compound  space group  theory  result
hexagonal Mo₁₂P₇  P6̄  DFT-r2SCAN  energy above hull 83 meV/atom; cohesive energy 5.24 eV/atom; states at Fermi level 0.55 per eV per atom; unenhanced Sommerfeld coefficient 24.5 mJ/(mol K²); density 8.39 g/cm³
monoclinic As₂BiSb₃Y₆  C2/m  r²SCAN+rVV10  energy above hull 29 meV/atom; cohesive energy 5.07 eV/atom; states at Fermi level 0.12 per eV per atom; unenhanced Sommerfeld coefficient 3.4 mJ/(mol K²); density 6.20 g/cm³; formation energy with spin-orbit coupling -1.473 eV/atom
orthorhombic Ce₂Pd₃Si₃  Pmmn  DFT-r2SCAN  energy above hull 0.0 meV/atom; cohesive energy 5.23 eV/atom; states at Fermi level 0.73 per eV per atom; unenhanced Sommerfeld coefficient 13.84 mJ/(mol K²); density 7.40 g/cm³
orthorhombic Ni₂SnTi₂  Cmmm  DFT-r2SCAN  energy above hull 102 meV/atom; cohesive energy 4.79 eV/atom; states at Fermi level 0.55 per eV per atom; unenhanced Sommerfeld coefficient 6.55 mJ/(mol K²); density 7.19 g/cm³; formation energy with spin-orbit coupling -0.407 eV/atom
U4As3N4  Amm2  DFT-r2SCAN  energy above hull 0.0 meV/atom; cohesive energy 5.96 eV/atom; states at Fermi level 0.51 per eV per atom; unenhanced Sommerfeld coefficient 13.3 mJ/(mol K²); density 10.63 g/cm³; formation energy with spin-orbit coupling -1.500 eV/atom
o-MAX AlC₂Mo₂Sc  -  DFT-r2SCAN  energy above hull 3 meV/atom; cohesive energy 6.12 eV/atom; states at Fermi level 0.51 per eV per atom; unenhanced Sommerfeld coefficient 7.26 mJ/(mol K²); density 6.26 g/cm³
tetragonal Ge₂LaMgMn  I4̄m2  DFT-r2SCAN  energy above hull 18 meV/atom; cohesive energy 3.96 eV/atom; states at Fermi level 0.29 per eV per atom; unenhanced Sommerfeld coefficient 3.40 mJ/(mol K²); density 5.77 g/cm³
monoclinic CoCrRu  P2₁/m  DFT-r2SCAN  energy above hull 181 meV/atom; cohesive energy 4.66 eV/atom; states at Fermi level 0.80 per eV per atom; unenhanced Sommerfeld coefficient 5.64 mJ/(mol K²); density 9.43 g/cm³
tetragonal Ca₂GaGe₄Pt₃  P4̄m2  DFT-r2SCAN  energy above hull 46 meV/atom; cohesive energy 4.69 eV/atom; states at Fermi level 0.39 per eV per atom; unenhanced Sommerfeld coefficient 9.2 mJ/(mol K²); density 9.00 g/cm³; formation energy with spin-orbit coupling -0.718 eV/atom
orthorhombic Au₃Mg₂Zn₂  Cmmm  DFT-r2SCAN  energy above hull 55 meV/atom; cohesive energy 2.76 eV/atom; states at Fermi level 0.25 per eV per atom; unenhanced Sommerfeld coefficient 4.13 mJ/(mol K²); density 10.65 g/cm³; formation energy with spin-orbit coupling -0.389 eV/atom
cubic GaSiV₆  Pm3̄  DFT-r2SCAN  energy above hull 27 meV/atom; cohesive energy 4.81 eV/atom; states at Fermi level 1.01 per eV per atom; unenhanced Sommerfeld coefficient 19.04 mJ/(mol K²); density 6.39 g/cm³
tetragonal CrIr₉Nb₂  P4/mmm  DFT-r2SCAN  energy above hull 28 meV/atom; cohesive energy 7.22 eV/atom; states at Fermi level 0.53 per eV per atom; unenhanced Sommerfeld coefficient 14.9 mJ/(mol K²); density 18.77 g/cm³; formation energy with spin-orbit coupling -0.509 eV/atom
orthorhombic CaSi₂Zn  Cmcm  DFT-r2SCAN  energy above hull 89 meV/atom; cohesive energy 3.53 eV/atom; states at Fermi level 0.26 per eV per atom; unenhanced Sommerfeld coefficient 2.48 mJ/(mol K²); density 3.53 g/cm³
hexagonal GaNbTi  P6₃/mmc  DFT-r2SCAN  energy above hull 0.0 meV/atom; cohesive energy 5.12 eV/atom; states at Fermi level 0.40 per eV per atom; unenhanced Sommerfeld coefficient 2.82 mJ/(mol K²); density 7.17 g/cm³
cubic KO₁₂Rb₄U₃  Im3̄m  DFT-r2SCAN  energy above hull 30 meV/atom; cohesive energy 5.52 eV/atom; states at Fermi level 0.53 per eV per atom; unenhanced Sommerfeld coefficient 25.2 mJ/(mol K²); density 6.17 g/cm³; formation energy with spin-orbit coupling -2.850 eV/atom
monoclinic FeNi₆W₂  C2/m  DFT-r2SCAN  energy above hull 145 meV/atom; cohesive energy 5.33 eV/atom; states at Fermi level 0.86 per eV per atom; unenhanced Sommerfeld coefficient 18.27 mJ/(mol K²); density 12.27 g/cm³; formation energy with spin-orbit coupling 0.061 eV/atom
orthorhombic CoGe₄Y₂  Amm2  DFT-r2SCAN  energy above hull 12 meV/atom; cohesive energy 4.72 eV/atom; states at Fermi level 0.44 per eV per atom; unenhanced Sommerfeld coefficient 7.28 mJ/(mol K²); density 6.53 g/cm³
tetragonal Hf₄SiSn  P4/mcc  DFT-r2SCAN  energy above hull 61 meV/atom; cohesive energy 6.11 eV/atom; states at Fermi level 0.37 per eV per atom; unenhanced Sommerfeld coefficient 5.16 mJ/(mol K²); density 11.73 g/cm³; formation energy with spin-orbit coupling -0.551 eV/atom
Y5IrAg4  P4/mmm  DFT-r2SCAN  energy above hull 23 meV/atom; cohesive energy 4.36 eV/atom; states at Fermi level 0.67 per eV per atom; unenhanced Sommerfeld coefficient 15.7 mJ/(mol K²); density 7.72 g/cm³; formation energy with spin-orbit coupling -0.432 eV/atom
orthorhombic Ga₄MgZn  Pmmm  DFT-r2SCAN  energy above hull 112 meV/atom; cohesive energy 2.39 eV/atom; states at Fermi level 0.34 per eV per atom; unenhanced Sommerfeld coefficient 4.86 mJ/(mol K²); density 5.84 g/cm³
trigonal Co₈Sc₃Sn  P3m1  DFT-r2SCAN  energy above hull 27 meV/atom; cohesive energy 4.66 eV/atom; states at Fermi level 0.74 per eV per atom; unenhanced Sommerfeld coefficient 20.9 mJ/(mol K²); density 7.28 g/cm³; formation energy with spin-orbit coupling -0.232 eV/atom
CrPd5  P-62m  DFT-r2SCAN  energy above hull 37 meV/atom; cohesive energy 4.07 eV/atom; states at Fermi level 1.35 per eV per atom; unenhanced Sommerfeld coefficient 19.08 mJ/(mol K²); density 10.88 g/cm³
monoclinic Au₄Ba  C2/m  DFT-r2SCAN  energy above hull 43 meV/atom; cohesive energy 3.65 eV/atom; states at Fermi level 0.25 per eV per atom; unenhanced Sommerfeld coefficient 2.95 mJ/(mol K²); density 12.52 g/cm³; formation energy with spin-orbit coupling -0.497 eV/atom
Sr3Cu2Si4  C2/m  DFT-r2SCAN  energy above hull 17 meV/atom; cohesive energy 4.03 eV/atom; states at Fermi level 0.41 per eV per atom; unenhanced Sommerfeld coefficient 8.73 mJ/(mol K²); density 4.10 g/cm³
Y2PTe  R3m  r²SCAN+rVV10  energy above hull 56 meV/atom; cohesive energy 5.47 eV/atom; states at Fermi level 0.49 per eV per atom; unenhanced Sommerfeld coefficient 4.64 mJ/(mol K²); density 5.41 g/cm³; formation energy with spin-orbit coupling -1.777 eV/atom
orthorhombic GaGe₃Ni₄  Pmc2₁  DFT-r2SCAN  energy above hull 20 meV/atom; cohesive energy 4.41 eV/atom; states at Fermi level 0.40 per eV per atom; unenhanced Sommerfeld coefficient 7.60 mJ/(mol K²); density 8.20 g/cm³
hexagonal Co₃Ni₂Y  P6/mmm  DFT-r2SCAN  energy above hull 49 meV/atom; cohesive energy 4.75 eV/atom; states at Fermi level 0.90 per eV per atom; unenhanced Sommerfeld coefficient 12.78 mJ/(mol K²); density 7.78 g/cm³
trigonal Cu₂O₉RuSr₃  P3̄m1  DFT-r2SCAN  energy above hull 54 meV/atom; cohesive energy 4.79 eV/atom; states at Fermi level 0.41 per eV per atom; unenhanced Sommerfeld coefficient 14.5 mJ/(mol K²); density 6.02 g/cm³
Rh5Ge2Si  Pbam  DFT-r2SCAN  energy above hull 19 meV/atom; cohesive energy 5.54 eV/atom; states at Fermi level 0.58 per eV per atom; unenhanced Sommerfeld coefficient 10.96 mJ/(mol K²); density 10.34 g/cm³
orthorhombic CoMn₂  Pnma  DFT-r2SCAN  energy above hull 152 meV/atom; cohesive energy 3.80 eV/atom; states at Fermi level 0.70 per eV per atom; unenhanced Sommerfeld coefficient 4.95 mJ/(mol K²); density 7.36 g/cm³
tetragonal Al₂Ru₃Ti  P4/mmm  DFT-r2SCAN  energy above hull 18 meV/atom; cohesive energy 5.91 eV/atom; states at Fermi level 0.69 per eV per atom; unenhanced Sommerfeld coefficient 9.72 mJ/(mol K²); density 8.20 g/cm³
orthorhombic Mo₃Ta₂W  Cmmm  DFT-r2SCAN  energy above hull 4 meV/atom; cohesive energy 6.96 eV/atom; states at Fermi level 0.46 per eV per atom; unenhanced Sommerfeld coefficient 6.48 mJ/(mol K²); density 14.12 g/cm³; formation energy with spin-orbit coupling -0.172 eV/atom